Calculations on Au2ZnSiTe4 in I-42m with r2SCAN (remark: without LO-TO splitting) yield a maximum zone-center phonon frequency (no LO-TO splitting) of 327 cm⁻¹.